DFT results

We ran r2SCAN on carbon hopping between interstitial positions in zinc blende boron nitride (2+ charge state) (remark: this method missed its lab check) and found that its migration energy Em for 3D transport is 1.47 eV.
When argon hopping between interstitial positions in zinc blende indium phosphide (neutral charge state) is calculated with r2SCAN, the migration barrier for 3D percolation is 1.03 eV.